Compound  Space group  System  Theory  Remark  Result
TaVNiPt  Pmmm, no. 47  -  r2SCAN meta-GGA  -  worst-axis ρ$_{0λ}$ 9.00 ×10⁻¹⁶ Ω m²
SnF$_{3}$(100) deposited on TbNiSb(110), fit 3  -  -  r²SCAN+rVV10  -  work per unit area to separate the interface into two free surfaces 2.12 J/m2; minimum interfacial distance 2.14 Å; interface dipole 1.46 eV
ScZr$_{2}$N$_{3}$  Immm, no. 71  -  DFT (PBEsol)  -  intrinsic resistivity at 300 K 11.2 uOhm cm
MgCu6Si2  P4/mmm  -  r2SCAN meta-GGA  -  principal EFG component V$_{zz}$ at the Mg site -0.32 ×10²¹ V/m²; (V$_{xx}$ − V$_{yy}$)/V$_{zz}$ at the Mg site 0.00; size of the Mg NMR quadrupolar coupling C$_{Q}$ 1.56 MHz; Mg NQR frequency ν$_{NQR}$ (highest line) 0.468 MHz; principal EFG component V$_{zz}$ at the Si site 0.18 ×10²¹ V/m²; (V$_{xx}$ − V$_{yy}$)/V$_{zz}$ at the Si site 0.00
ZnF$_{2}$(110) with a NiS(02$\bar{2}$1) overlayer  -  -  r²SCAN+rVV10 with HSE06 band edges  this method failed a lab check: a barrier's change between two metals on one substrate  E$_{c}$ − E$_{F}$ at the interface 1.50 eV; E$_{F}$ − E$_{v}$ at the interface 4.65 eV
cristobalite-type PON  I2$_{1}$2$_{1}$2$_{1}$, no. 24  T = 600 K  r2SCAN meta-GGA  -  lattice thermal conductivity along the a axis 24 W m-1 K-1; κ$_{ph}$ ∥ b 28 W m-1 K-1; c-axis phonon thermal conductivity k$_{ph}$ 22 W m-1 K-1
Rb$_{2}$Pu(BO$_{3}$)$_{2}$  R$\bar{3}$m, no. 166  -  r²SCAN+U  -  enthalpy of formation -2.79 eV atom⁻¹
C$_{7}$H$_{3}$N$_{2}$O$_{6}$Rb  C2/c, no. 15  -  r²SCAN+rVV10 shifted to the HSE06 gap  -  direct absorption edge (α = 1 μm⁻¹) 3.65 eV; computed E$_{onset}$ − E$_{g}$ 0.38 eV; direct absorption edge (α = 10 μm⁻¹) 4.63 eV; α$_{dir}$(589 nm) 0.00 per μm; ideal solar cell efficiency for a 0.5 μm thick absorber with direct absorption only 1.1 %